Simulation summary

* wurtzite ZnO (P6$_{3}$mc), oxygen monovacancy: DFT (r2SCAN) metastable charge-state transition level (+/2+) referenced to the VBM 0.96 eV, metastable charge-state transition level (0/+) referenced to the VBM 0.39 eV
* monoclinic HfO2 (P21/c), vacancy of Hf next to interstitial Li: hybrid DFT (HSE06) metastable charge-state transition level (2-/-) referenced to the VBM 2.04 eV, metastable charge-state transition level (2-/-) under the CBM 3.65 eV
* monoclinic ZrO2 (P21/c), Ga on Zr's site next to Sr on Zr's site: hybrid DFT (HSE06) (remark: the host may rearrange around Ga_Zr–Sr_Zr(-1)) metastable charge-state transition level (2-/-) referenced to the VBM 2.09 eV, metastable charge-state transition level (2-/-) under the CBM 3.12 eV
* ordered Hf$_{0.5}$Zr$_{0.5}$O$_{2}$ (Pc), strontium–tungsten complex ($\mathrm{Sr_{Hf}}$–$\mathrm{W_{Hf}}$), ordered alloy phase: PBE0 (remark: some electrons of Sr_Hf–W_Hf(-5) may be the host's own; Sr_Hf–W_Hf(-5) may not be converged) metastable charge-state transition level (5-/4-) referenced to the VBM 5.54 eV
* zinc-blende SiGe (F-43m), Ga on Si's site next to interstitial H, an ordered alloy: hybrid DFT (HSE06) metastable charge-state transition level (2-/-) referenced to the VBM 0.52 eV, metastable charge-state transition level (2-/-) under the CBM 0.57 eV
* GaSb-I, zinc–vacancy complex ($\mathrm{Zn_{Ga}}$–$\mathrm{V_{Ga}}$): hybrid DFT (HSE06) metastable charge-state transition level (2-/-) referenced to the VBM 0.22 eV, metastable charge-state transition level (2-/-) under the CBM 0.54 eV
* hexagonal GaN, aluminum–fluorine complex ($\mathrm{Al_{Ga}}$–$\mathrm{F_{i}}$): DFT (r2SCAN) (remark: Al_Ga–F_i can rearrange into a lower defect) metastable charge-state transition level (0/+) referenced to the VBM 0.03 eV, metastable acceptor ionization energy (-/0) 0.14 eV
* alpha-Al$_{2}$O$_{3}$ (R$\bar{3}$c), nitrogen–hydrogen complex ($\mathrm{N_{O}}$–$\mathrm{H_{i}}$): hybrid DFT (HSE06) metastable charge-state transition level (2+/3+) referenced to the VBM 0.63 eV, metastable charge-state transition level (2+/3+) under the CBM 7.48 eV, metastable charge-state transition level (2-/-) referenced to the VBM 5.35 eV, metastable charge-state transition level (2-/-) under the CBM 2.76 eV
* Si2N2O (Cmc21), vacancy of O next to a vacancy of Si: PBE0 metastable charge-state transition level (0/+) referenced to the VBM 1.84 eV
* low quartz (SiO$_{2}$), sulfur–oxygen complex ($\mathrm{S_{O}}$–$\mathrm{O_{i}}$): hybrid DFT (HSE06) metastable acceptor ionization energy (-/0) 5.49 eV, metastable charge-state transition level (-/0) under the CBM 2.29 eV, metastable charge-state transition level (2-/-) referenced to the VBM 4.98 eV, metastable charge-state transition level (2-/-) under the CBM 2.80 eV
* 4H-SiC (P63mc), C on Si's site next to interstitial F: hybrid DFT (HSE06) (remark: the host may rearrange around C_Si–F_i(+1); the host may rearrange around C_Si–F_i(0); C_Si–F_i can rearrange into a lower defect) metastable charge-state transition level (0/+) referenced to the VBM 1.87 eV, metastable donor ionization energy (0/+) 1.27 eV
* cubic In$_{2}$O$_{3}$, carbon–zirconium complex ($\mathrm{C_{O}}$–$\mathrm{Zr_{In}}$): DFT (r2SCAN) (remark: C_O–Zr_In(+7) may not be converged) metastable charge-state transition level (6+/7+) referenced to the VBM 0.25 eV
* α-quartz GeO$_{2}$, hafnium–phosphorus complex ($\mathrm{Hf_{Ge}}$–$\mathrm{P_{Ge}}$): DFT (r2SCAN) (remark: the host may rearrange around Hf_Ge–P_Ge(-1)) metastable acceptor ionization energy (-/0) 3.84 eV
* zircon-type HfSiO$_{4}$, titanium–vacancy complex ($\mathrm{Ti_{Hf}}$–$\mathrm{V_{Si}}$): PBE0 (remark: Ti_Hf–v_Si(0) can rearrange into a lower defect; the host may rearrange around Ti_Hf–v_Si(0); Ti_Hf–v_Si can rearrange into a lower defect) metastable acceptor ionization energy (-/0) 2.32 eV
* beta-Ga$_{2}$O$_{3}$ (C2/m), carbon–lithium complex ($\mathrm{C_{O}}$–$\mathrm{Li_{i}}$): DFT (r2SCAN) (remark: the host may rearrange around C_O–Li_i(+3)) metastable charge-state transition level (2+/3+) referenced to the VBM 1.19 eV
* zinc-blende ZnSe (F-43m), Cl on Se's site next to interstitial H: hybrid DFT (HSE06) metastable charge-state transition level (0/+) referenced to the VBM 0.21 eV, metastable donor ionization energy (0/+) 2.21 eV
* zinc-blende GaAs (F$\bar{4}$3m), arsenic–arsenic complex ($\mathrm{As_{Ga}}$–$\mathrm{As_{Ga}}$): DFT (r2SCAN) (remark: the host may rearrange around As_Ga–As_Ga(0)) metastable charge-state transition level (0/+) referenced to the VBM 0.51 eV
* sphalerite ZnTe, nitrogen–phosphorus complex ($\mathrm{N_{Te}}$–$\mathrm{P_{Te}}$): DFT (r2SCAN) (remark: a lower state of N_Te–P_Te(+1) may be missing) metastable charge-state transition level (0/+) referenced to the VBM 0.03 eV
* cubic C (Fd$\bar{3}$m), silicon–tin complex ($\mathrm{Si_{C}}$–$\mathrm{Sn_{C}}$): hybrid DFT (HSE06) (remark: Si_C–Sn_C(-2) may not be converged) metastable charge-state transition level (2-/-) referenced to the VBM 4.27 eV, metastable charge-state transition level (2-/-) under the CBM 1.03 eV
* anatase TiO2 (I41/amd), N on O's site next to N on O's site: hybrid DFT (HSE06) (remark: a level of N_O–N_O may be missing) metastable charge-state transition level (+/2+) referenced to the VBM 3.44 eV, metastable charge-state transition level (+/2+) under the CBM 0.21 eV, metastable charge-state transition level (0/+) referenced to the VBM 3.32 eV, metastable donor ionization energy (0/+) 0.33 eV, metastable acceptor ionization energy (-/0) 3.30 eV, metastable charge-state transition level (-/0) under the CBM 0.34 eV
* cubic Y$_{2}$O$_{3}$ (Ia$\bar{3}$), fluorine incorporated on the oxygen sublattice: DFT (r2SCAN) metastable charge-state transition level (0/+) referenced to the VBM 4.30 eV, metastable acceptor ionization energy (-/0) 4.33 eV
* beta-Si$_{3}$N$_{4}$, hafnium–vacancy complex ($\mathrm{Hf_{Si}}$–$\mathrm{V_{N}}$): hybrid DFT (HSE06) metastable charge-state transition level (2+/3+) referenced to the VBM 0.42 eV, metastable charge-state transition level (2+/3+) under the CBM 5.36 eV, metastable charge-state transition level (+/2+) referenced to the VBM 0.13 eV, metastable charge-state transition level (+/2+) under the CBM 5.65 eV